DFT results

Formula; Symmetry; Case; Method; Remark; Result
Sr2InReO6; P21/c; -; HSE; -; calculated smallest direct gap 1.47 eV
Zr3Ru4Ga; No. 166; silicon incorporated on the gallium sublattice, 1/4 substitution; GGA-PBEsol; -; substitution energy -0.45 eV
Ir2PdSn4; No. 166; -; r²SCAN; -; "number of electrons in occupied 5p states per Sn atom 2.5; DOS-weighted average of E − E_F over occupied Sn 5p states -3.64 eV"
LiReO2F4; No. 113; mobile holes (h⁺); r2SCAN + spin-orbit coupling; The holes are so heavy that they may hop rather than move in bands, which the calculation assumes; "Seebeck coefficient S at T = 600 K and doping concentration 1e+18 cm⁻³ 864 μV/K; Seebeck coefficient S at T = 600 K and doping concentration 1e+19 cm⁻³ 665 μV/K; Seebeck coefficient S at T = 600 K and doping concentration 1e+20 cm⁻³ 466 μV/K; Seebeck coefficient S at T = 600 K and doping concentration 1e+21 cm⁻³ 265 μV/K"
rhombohedral Pd20Te7(01-12)/orthorhombic magnesium heptaboride (010) interface; -; -; r2SCAN+rVV10 with HSE06 band edges; this method failed a lab check: a barrier's change between two metals on one substrate; "Φ_Bn 1.33 eV; Φ_Bp 0.83 eV"
Pd8Cu2Ag; C2/m; -; r²SCAN; -; "Pd 4d projected DOS at the Fermi level (states/eV per Pd atom) 1.28; Cu 3d projected DOS at the Fermi level (states/eV per Cu atom) 0.38; Ag 4d projected DOS at the Fermi level (states/eV per Ag atom) 0.15"
Mg4Au5Cu; P4/mmm; Cd substituting for Mg (8-fold site), 1 in 16; MS-PBEl; -; density of electronic states g(E) within roughly 0.4 eV on either side of the Fermi level 0.267 states/eV per atom
tetragonal perovskite PbTiO3; -; interstitial tungsten atom; HSE; -; "E(+4/+3) - E_VBM 1.82 eV; E_CBM - E(+4/+3) 1.30 eV; E(+1/0) - E_VBM 2.26 eV; E_CBM - E(+1/0) 0.86 eV"